Computed values

Ni<sub>2</sub>Ta<sub>9</sub>Se<sub>6</sub> (space group P-62m, hexagonal) by r²SCAN => resistivity times mean free path along worst axis 208 ×10⁻¹⁶ Ω m²
CdTa<sub>2</sub>Mo (space group P4/mmm, tetragonal) by PBEsol => bulk modulus 178 GPa
SrPd (space group Cmcm, orthorhombic), (110) face, Sr-terminated, with Pd beneath by r²SCAN => work function 2.19 eV
(CNS<sub>3</sub>Br)(AsF<sub>6</sub>) (space group P-1, triclinic) by r2SCAN+rVV10 shifted to the HSE06 gap => calculated onset above band gap 0.13 eV, onset of direct absorption at 10 per μm 1.57 eV, direct absorption at 589 nm 0.00 per μm